First-principles data

| Crystal | Symmetry | Functional | Powder's static d [pm/V] | Static d for like polarisations in the best direction [pm/V] |
|---|---|---|---|---|
| Mg4Al2Te7 | C2 | r²SCAN, static, by perturbation theory | 14.99 | 21.41 |